At the r²SCAN level, orthorhombic Zr3AuGa (#26) shows a volume of 20.6 Å³ per atom. At the r²SCAN with HSE06 band edges level, interstitial H in RbSmMo2O8 (Pbcn) shows a number of unpaired electrons in the +1 charge state of 0.00, a number of unpaired electrons in the 0 charge state of 1 and a number of unpaired electrons in the -1 charge state of 0.00.